Computed values

Within r²SCAN, monoclinic Al₂Au₃Ti₄ (C2/m) is found to have a stiffness matrix element C44 of 37.2 GPa, a stiffness matrix element C55 of 81.7 GPa, a stiffness matrix element C66 of 91.1 GPa, a stiffness matrix element C15 of -12.2 GPa, a stiffness matrix element C25 of -7.7 GPa and a stiffness matrix element C35 of -23.4 GPa. Within HSE06, the boron-boron pair (B(Si)–B(Si)) in zircon-type HfO₄Si (remark: the host may rearrange around B_Si–B_Si(+1); a lower state of B_Si–B_Si(+1) may be missing; the host may rearrange around B_Si–B_Si(0)) is found to have a metastable ε(1+/0) − E_v of 1.73 eV and a metastable E_c − ε(1+/0) of 5.51 eV. Within r²SCAN+SOC, cubic BiRhS (P2₁3) (remark: The undoped crystal's own electrons and holes change the coefficient by 10 μV/K or more up to 10¹⁹ per cm³ at 600 K and up to 10²⁰ at 900 K, and the second set's often at heavier doping and lower temperature too. Those values hang on the gap, and on giving electrons and holes the same relaxation time. r2SCAN usually makes a gap too narrow. HSE06 gives these bands a gap of 0.74 eV) is found to have an intrinsic σ/τ at 300 K of 0.0011 ×10¹⁸ per Ω m s, an intrinsic σ/τ at 600 K of 0.24 ×10¹⁸ per Ω m s and an intrinsic σ/τ at 900 K of 1.8 ×10¹⁸ per Ω m s. Within HSE06, the (110) surface of MnFe4PtNi4 (P4mm) (3.6 Å film) (remark: doubtful: it includes the strain energy of another functional's geometry) is found to have an E_surf of 1.8 J m-2. Na3Ba2NpS6 (C2/m) was studied in r²SCAN+rVV10, where its electron effective mass equals 6.40 m_e. cubic CFe₁₆Si₇U₆ (Fm-3m) was studied in r²SCAN, where its total magnetic moment per atom equals 0.7 μ_B/atom. Within HISS, σ-Ni₂O₇P₂(010) (4.9 Å film) (remark: not the ground state; doubtful: it includes the strain energy of another functional's geometry) is found to have an E_surf of 0.7 J m-2. orthorhombic AuBiK₂ (Cmcm) was studied in PBEsol, where its formation enthalpy equals -0.4 eV atom⁻¹. Within r²SCAN, Ho2Al3Si2 (C2/m) is found to have a shear modulus of elasticity of 73.1 GPa, a tensile modulus of 175 GPa, a negative ratio of transverse to axial strain of 0.19, a ρ of 5.93 g/cm3, a bulk modulus −V(∂P/∂V) of 95.0 GPa and an A_U of 0.19. Within r²SCAN, antiperovskite Co₃InN is found to have a magnetic polarization J of 0.69 T and a spin polarization at the Fermi level of -51 %. Within LDA, trigonal ReSe₄W (P-3m1) is found to have a N(E) within ~0.4 eV of E_F of 0.533 states/eV per atom. Within PBEsol, dhcp Co (P6₃/mmc) is found to have an intrinsic resistivity at 300 K of 3 micro-ohm cm. As measured, Co (hcp, P63/mmc) has a resistivity of 6.2 μΩ cm.